Calculated properties

1. Ag2ZnIn2S5 (Cm): HSE06 + spin-orbit coupling S (undoped, highest-σ direction, 900 K) -166 uV/K, Seebeck coefficient α without doping (second most conductive axis, T = 900 K) -634 uV/K, Seebeck coefficient α without doping (third most conductive axis, T = 900 K) -749 uV/K
2. elpasolite-type Cs2NaAlF6, ε_biax = +1% in the (001) plane: PET-OMat-S (machine-learned potential) min. optical phonon freq. at Γ (imag. as negative) 77.21 cm⁻¹
3. Cs2TmTe3O12 (R-3m): DFT-HSE06 (remark: 4f levels left out) calculated band gap in one spin channel 3.69 eV
4. SrNiC2 (Amm2): DFT-r2SCAN average QTAIM atomic volume of Sr 16.9 Å^3, average QTAIM atomic volume of Ni 14.4 Å^3, average QTAIM atomic volume of C 12.4 Å^3
5. V3Cr2B6 (Cmmm): DFT-r2SCAN real part of the dielectric function at 633 nm 1.3, ε_2 at 633 nm 20
6. melt-quenched amorphous Fe78B12W10: DFT-r2SCAN (remark: a learned potential made the glass) mass per unit volume 9.09 g/cm³
7. CaWON2 (P1): HSE06 + spin-orbit coupling Seebeck coefficient S of the undoped material at 900 K -153 uV/K
8. glassy Ga2O3-doped SnO2 (16.3 mol% Ga2O3): r2SCAN+rVV10 (remark: a learned potential made the glass) mass per unit volume 6.28 g/cm³
9. SrTiO3(110) (Pm-3m)/SiC(110) (F-43m) interface: r2SCAN+rVV10 with HSE06 band edges valence band step from SiC to SrTiO3 -2.21 eV, conduction band step from SiC to SrTiO3 -1.10 eV
10. Sr3Ta2O7 (I4/mmm): DFT-r2SCAN plasma energy 3.60 eV, Fermi-surface rms average of v_F 5.86 ×10⁵ m/s, λ × ρ_0 23.0 ×10⁻¹⁶ Ω m², minimum plasma frequency 0.93 eV, ω_p,max 4.35 eV, resistivity scaling figure of merit ρλ for the best axis 15.7 ×10⁻¹⁶ Ω m²
11. grossite CA2: DFT-r2SCAN E_form -3.32 eV/atom; vs experimental value: formation enthalpy = -950.7 kcal/mol (298 K)
12. Sm2Cr2C3 (C2/m), (20-1) slab, C-terminated, with Cr beneath: DFT-r2SCAN work function φ 4.31 eV
13. C2H2CuN3 (P-1): r2SCAN+rVV10 m_e* 1.70 m_e
14. Ba6PdS5 (C2/m): r2SCAN+rVV10 K/G 1.77, longitudinal acoustic velocity 4.09 km/s, S-wave velocity V_S 2.32 km/s, Debye velocity 2.58 km/s, Debye temperature (Θ_D) 240 K, κ_min 0.47 W m-1 K-1
15. Mn3Al9Sn (P63/mmc): DFT-r2SCAN shear modulus μ 47 GPa, E 121 GPa
16. La4IrGe3 (Pmm2): DFT-r2SCAN (remark: metallic, and in good metals electrons carry most of the heat) K/G 2.91, longitudinal acoustic velocity 3.68 km/s, S-wave velocity V_S 1.79 km/s, Debye velocity 2.01 km/s, Debye temperature (Θ_D) 201 K, κ_min 0.46 W m-1 K-1